First-principles data

According to PBE, InGaO3 in R-3 has a cell volume V (hexagonal axes) of 348.8 Å³ and a number of atoms in the cell of 30. At the LDA level, CrMgRbCsH6 in P3m1, trigonal shows a unit cell volume of 154.0 Å³ and a number of atoms in the cell of 10.